Simulation summary

Formula & Symmetry & Case & Theory & Remark & Result \\
\hline
monoclinic RbLuS$_2$O$_8$ & P2/c, No. 13 & at 600 K & r2SCAN meta-GGA & - & lattice thermal conductivity along the a axis within a single 100 nm grain 0.63 W/(m·K); lattice thermal conductivity along the c axis within a single 100 nm grain 0.88 W/(m·K) \\
hexagonal Pt$_{13}$La$_3$B$_2$ & P6/mmm, No. 191 & - & r2SCAN meta-GGA & - & minimum platinum–boron bond distance d$_{min}$ 2.21 Å; shortest Pt–Pt bond length 2.72 Å; minimum lanthanum–platinum bond distance d$_{min}$ 3.14 Å \\
Ba12Pd6Au & Im-3 & - & r2SCAN meta-GGA & - & shortest Pd–Pd bond length 2.75 Å; minimum barium–palladium bond distance d$_{min}$ 3.12 Å; minimum barium–gold bond distance d$_{min}$ 4.13 Å \\
Fr2PtS2 & Immm & - & r2SCAN+rVV10 & - & ΔE$_{hull}$ 0.0 meV per atom; density 7.90 g/cm^3; E$_{form}$ (SOC) -1.045 eV per atom \\
MgNiFe4O8 & R3m & - & r2SCAN+U and HSE06 & - & electronic contribution to the dielectric constant 4.77; ε$_{ionic}$ 8.84; refraction index 2.18; refractive index anisotropy (Δn) 0.076; R (below E$_g$) 0.138; electronic contribution to the polarizability 19.8 Å³ per formula unit \\
rhombohedral WBi$_6$O$_{12}$ & R$\bar{3}$, No. 148 & +1.5% shear strain between [1-100] and [11-20] & DFT (PBEsol) & - & minimum optical phonon frequency ω$_{min}$ at the Γ point (imaginary modes negative) 66.66 cm^-1; average high-frequency dielectric constant 7.139; static refractive index n(0) averaged over directions 2.672 \\
LiNiPO4 & Cmcm & - & r2SCAN+U & - & hole effective mass along a 1.1 mₑ; m*$_h$,∥c 2.3 mₑ; hole effective mass along b 2.6 mₑ \\
orthorhombic Mo$_4$W$_4$V & Fmmm, No. 69 & - & r2SCAN meta-GGA & - & resistivity–mean free path product along the worst axis 9.39 ×10⁻¹⁶ Ω m² \\
rhombohedral Pa$_2$CeO$_7$ & R$\bar{3}$m, No. 166 & - & HSE06 hybrid DFT & - & calculated band gap 2.9 eV \\
orthorhombic RhAsS & Pca2$_1$, No. 29 & (010) face, S termination above Rh, from the bulk band edges & HSE06 hybrid DFT & - & E$_{vac}$ − E$_{CBM}$ 4.3 eV \\
rhombohedral RhZnLa$_2$O$_6$ & R$\bar{3}$, No. 148 & - & r2SCAN meta-GGA & - & density 7.29 g/cm^3 \\
CaGeSiO5 & C2/c & - & r2SCAN meta-GGA & - & Fröhlich coupling constant α for electrons 2.06; E$_b$ (electron polaron) 156 meV; polaron effective mass m*$_p$ (electron) 0.71 mₑ; hole–LO-phonon Fröhlich coupling α$_h$ 5.58; mean longitudinal optical phonon energy 74 meV \\
amorphous In55Ga45 oxide & - & - & r2SCAN+rVV10 & a learned potential made the glass & density 6.32 g/cm^3 \\
hexagonal AuYGe & P6$_3$mc, No. 186 & (10$\bar{1}$2) face, Ge termination above Au and 2 Y & r2SCAN meta-GGA & - & workfunction 4.1 eV \\
monoclinic Sn$_5$MgBr$_{12}$ & C2/m, No. 12 & - & r2SCAN+rVV10 & - & ΔE$_{hull}$ 50 meV per atom; cohesive energy 2.98 eV per atom; density 4.47 g/cm^3; E$_{form}$ (SOC) -0.918 eV per atom \\
orthorhombic ordered Rb$_{0.5}$Li$_{0.5}$NH$_2$ & Pnma, No. 62 & holes & HSE06 + spin-orbit coupling & - & Seebeck coefficient at 900 K and a carrier concentration of 1e+18 cm⁻³ 790 uV/K; Seebeck coefficient at 900 K and a carrier concentration of 1e+19 cm⁻³ 591 uV/K; Seebeck coefficient at 900 K and a carrier concentration of 1e+20 cm⁻³ 393 uV/K; Seebeck coefficient at 900 K and a carrier concentration of 1e+21 cm⁻³ 197 uV/K \\